DFT results

BeFeS₂ in R3m, no. 160; r2SCAN meta-GGA (remark: the magnetic order is undecided); total magnetic moment per atom 0.0 μB per atom
SrY₂IrO₆ in P2₁/c, no. 14; r2SCAN meta-GGA; total magnetic moment per atom 0.0 μB per atom
Y₂C electride; MS2; total magnetic moment per atom 0.1 μB per atom
TaV₅C₄ in C2/m, no. 12; r2SCAN meta-GGA; total magnetic moment per atom 0.0 μB per atom
V₁₀Ge₆B in P3̄1m, no. 162; r2SCAN meta-GGA; total magnetic moment per atom 0.0 μB per atom
ZrSnGe in Immm, no. 71; r2SCAN meta-GGA; total magnetic moment per atom 0.0 μB per atom
TiMnRh6 in P4/mmm; r2SCAN meta-GGA; total magnetic moment per atom 0.0 μB per atom
ZrTaOs in P4/nmm, no. 129; r2SCAN meta-GGA; total magnetic moment per atom 0.0 μB per atom
Cs₂SbBr₆ in Fm3̄m, no. 225; HSEsol; total magnetic moment per atom 0.0 μB per atom
Ti2AgAu in P2/m, 2 + 2 superlattice; DFT-LDA (remark: doubtful: the result may owe much to the strain of another method's geometry); total magnetic moment per atom 0.3 μB per atom
Tl₄UPu₃Te₈ in R3̄m, no. 166; r²SCAN+rVV10; total magnetic moment per atom 0.0 μB per atom
scheelite-type BaMoO₄; r2SCAN meta-GGA; total magnetic moment per atom 0.0 μB per atom